According to r2SCAN+rVV10, amorphous Al0.39Sn0.36In0.25Ox (remark: a learned potential made the glass) has a mass density of 5.524 g/cm^3, an elastic modulus of 124.636 GPa, an average coordination number of the cations of 5.280, a bond length (mean) of 1.998 Å and a formation energy per atom (E_form) of -2.284 eV atom⁻¹.
According to r2SCAN, VMo (Fd-3m) has an e-ph coupling constant of 0.389 and an electron mean free path at 300 K of 8.978 nm.
According to r2SCAN, Ga3RuSr2 (P6_3/mmc) has an Im ε_inter at ħω = 0.5 eV of 58, an Im ε_inter at ħω = 0.75 eV of 39, an Im ε_inter at ħω = 1 eV of 19, an Im ε_inter at ħω = 1.25 eV of 19, an Im ε_inter at ħω = 1.5 eV of 18 and an Im ε_inter at ħω = 2 eV of 22.
According to r2SCAN, O8SrTe3 (P4_2/m) has a ρ of 6.21 g/cm^3, an E_compound − E_competing phases of -26 meV/atom and a cohesive energy of the solid of 4.15 eV atom⁻¹.
At the r2SCAN level, TaIr7 (Fm-3m) (at 300 K) shows a frequency below which phonons contribute 50% of κL of 108 1/cm and a frequency below which phonons contribute 90% of κL of 145 1/cm.
At the r2SCAN level, AlCo5 (Cmmm) shows a shear modulus of 104 GPa, a Young's modulus E of 264 GPa, a Poisson ratio (ν) of 0.27, a ρ of 7.90 g/cm^3, a bulk modulus (K) of 188 GPa and an AU of 1.3.
At the HSE06 level, Au2B2Se3S (C2) shows a calculated band gap Eg of 1.83 eV.
At the r2SCAN with HSE06 band edges level, Ta vacancy in M'-LuTaO4 (P2/c) (in the growth that favours it most) (remark: further charges may be stable) shows a formation energy at the VBM for charge state -5 of 18.87 eV.